compound & functional & remark & result \\
\hline
amorphous tungsten-tantalum-silicon-boron alloy (50 at.% W, 15 at.% Ta, 8 at.% Si and 27 at.% B) & r2SCAN & a learned potential made the glass & harmonic heat capacity (500 K) 0.187 J/(g K); harmonic heat capacity (600 K) 0.191 J/(g K) \\
amorphous As17Se58Te13S12 & r2SCAN+rVV10 & a learned potential made the glass & harmonic heat capacity (500 K) 0.310 J/(g K); harmonic heat capacity (600 K) 0.312 J/(g K) \\
amorphous germanium-phosphorus-tellurium-sulfur (32 at.% Ge, 12 at.% P, 18 at.% Te and 38 at.% S) & r2SCAN+rVV10 & a learned potential made the glass & harmonic heat capacity (100 K) 0.234 J/(g K); harmonic heat capacity (150 K) 0.294 J/(g K); harmonic heat capacity (200 K) 0.330 J/(g K); harmonic heat capacity (250 K) 0.351 J/(g K); harmonic heat capacity (300 K) 0.365 J/(g K); harmonic heat capacity (400 K) 0.380 J/(g K) \\
a-(Ti$_{0.65}$Zr$_{0.27}$Si$_{0.08}$)O$_2$ & r2SCAN+rVV10 & a learned potential made the glass & harmonic heat capacity (500 K) 0.727 J/(g K); harmonic heat capacity (600 K) 0.756 J/(g K) \\
amorphous Ta-doped HfO$_2$ (21 cation % Ta) & r2SCAN+rVV10 & a learned potential made the glass & harmonic heat capacity (100 K) 0.118 J/(g K); harmonic heat capacity (150 K) 0.174 J/(g K); harmonic heat capacity (200 K) 0.217 J/(g K); harmonic heat capacity (250 K) 0.250 J/(g K); harmonic heat capacity (300 K) 0.274 J/(g K); harmonic heat capacity (400 K) 0.306 J/(g K) \\
amorphous iron-tantalum-tungsten alloy (75 at.% Fe, 16 at.% Ta and 9 at.% W) & r2SCAN & a learned potential made the glass & harmonic heat capacity (500 K) 0.278 J/(g K); harmonic heat capacity (600 K) 0.280 J/(g K) \\
a-B-Mg-Al-Si-O (cation ratio B:Mg:Al:Si = 57:19:18:6) & r2SCAN+rVV10 & a learned potential made the glass & harmonic heat capacity (100 K) 0.304 J/(g K); harmonic heat capacity (150 K) 0.477 J/(g K); harmonic heat capacity (200 K) 0.626 J/(g K); harmonic heat capacity (250 K) 0.753 J/(g K); harmonic heat capacity (300 K) 0.860 J/(g K); harmonic heat capacity (400 K) 1.03 J/(g K) \\
amorphous germanium-tellurium-sulfur (48 at.% Ge, 37 at.% Te and 15 at.% S) & r2SCAN+rVV10 & a learned potential made the glass & harmonic heat capacity (100 K) 0.209 J/(g K); harmonic heat capacity (150 K) 0.244 J/(g K); harmonic heat capacity (200 K) 0.260 J/(g K); harmonic heat capacity (250 K) 0.269 J/(g K); harmonic heat capacity (300 K) 0.274 J/(g K); harmonic heat capacity (400 K) 0.280 J/(g K) \\
a-SiBON (29 at.% Si, 11.3 at.% B, 29.3 at.% O and 30.5 at.% N) & r2SCAN+rVV10 & a learned potential made the glass & harmonic heat capacity (500 K) 1.02 J/(g K); harmonic heat capacity (600 K) 1.10 J/(g K) \\
amorphous Ge37S50Se13 & r2SCAN+rVV10 & a learned potential made the glass & harmonic heat capacity (100 K) 0.257 J/(g K); harmonic heat capacity (150 K) 0.332 J/(g K); harmonic heat capacity (200 K) 0.378 J/(g K); harmonic heat capacity (250 K) 0.405 J/(g K); harmonic heat capacity (300 K) 0.422 J/(g K); harmonic heat capacity (400 K) 0.441 J/(g K) \\
amorphous germanium-arsenic-selenium (14 at.% Ge, 20 at.% As and 66 at.% Se) & r2SCAN+rVV10 & a learned potential made the glass & harmonic heat capacity (100 K) 0.220 J/(g K); harmonic heat capacity (150 K) 0.264 J/(g K); harmonic heat capacity (200 K) 0.286 J/(g K); harmonic heat capacity (250 K) 0.298 J/(g K); harmonic heat capacity (300 K) 0.305 J/(g K); harmonic heat capacity (400 K) 0.313 J/(g K) \\
amorphous arsenic-tellurium (23 at.% As and 77 at.% Te) & r2SCAN+rVV10 & a learned potential made the glass & harmonic heat capacity (100 K) 0.177 J/(g K); harmonic heat capacity (150 K) 0.196 J/(g K); harmonic heat capacity (200 K) 0.204 J/(g K); harmonic heat capacity (250 K) 0.208 J/(g K); harmonic heat capacity (300 K) 0.210 J/(g K); harmonic heat capacity (400 K) 0.213 J/(g K) \\
amorphous Ca40Zr40Cu20 & r2SCAN & a learned potential made the glass; the alloy has partly unmixed & harmonic heat capacity (100 K) 0.290 J/(g K); harmonic heat capacity (150 K) 0.335 J/(g K); harmonic heat capacity (200 K) 0.355 J/(g K); harmonic heat capacity (250 K) 0.364 J/(g K); harmonic heat capacity (300 K) 0.370 J/(g K); harmonic heat capacity (400 K) 0.375 J/(g K) \\
amorphous arsenic-tellurium-selenium (25 at.% As, 21 at.% Te and 54 at.% Se) & r2SCAN+rVV10 & a learned potential made the glass & harmonic heat capacity (500 K) 0.279 J/(g K); harmonic heat capacity (600 K) 0.280 J/(g K) \\
a-Si$_{21.5}$B$_{11.7}$Al$_{3.3}$O$_{59.7}$N$_{3.8}$ & r2SCAN+rVV10 & a learned potential made the glass & harmonic heat capacity (500 K) 1.04 J/(g K); harmonic heat capacity (600 K) 1.11 J/(g K) \\
amorphous germanium-tellurium (33 at.% Ge and 67 at.% Te) & r2SCAN+rVV10 & a learned potential made the glass & harmonic heat capacity (100 K) 0.181 J/(g K); harmonic heat capacity (150 K) 0.203 J/(g K); harmonic heat capacity (200 K) 0.213 J/(g K); harmonic heat capacity (250 K) 0.218 J/(g K); harmonic heat capacity (300 K) 0.221 J/(g K); harmonic heat capacity (400 K) 0.224 J/(g K) \\
amorphous Si84B16 oxynitride with 83% N & r2SCAN+rVV10 & a learned potential made the glass & harmonic heat capacity (100 K) 0.169 J/(g K); harmonic heat capacity (150 K) 0.321 J/(g K); harmonic heat capacity (200 K) 0.466 J/(g K); harmonic heat capacity (250 K) 0.595 J/(g K); harmonic heat capacity (300 K) 0.705 J/(g K); harmonic heat capacity (400 K) 0.875 J/(g K) \\
amorphous iron-niobium-silicon-boron alloy (63 at.% Fe, 7 at.% Nb, 18 at.% Si and 12 at.% B) & r2SCAN & a learned potential made the glass & harmonic heat capacity (500 K) 0.489 J/(g K); harmonic heat capacity (600 K) 0.497 J/(g K) \\
a-In-Sn-Zn-Ga-O (cation ratio In:Sn:Zn:Ga = 46:24:20:10) & r2SCAN+rVV10 & a learned potential made the glass & harmonic heat capacity (100 K) 0.174 J/(g K); harmonic heat capacity (150 K) 0.253 J/(g K); harmonic heat capacity (200 K) 0.314 J/(g K); harmonic heat capacity (250 K) 0.358 J/(g K); harmonic heat capacity (300 K) 0.390 J/(g K); harmonic heat capacity (400 K) 0.431 J/(g K) \\
a-Hf$_{18.8}$Y$_{12.4}$Zr$_{6.4}$O$_{48.6}$N$_{13.7}$ & r2SCAN+rVV10 & a learned potential made the glass & harmonic heat capacity (500 K) 0.373 J/(g K); harmonic heat capacity (600 K) 0.384 J/(g K) \\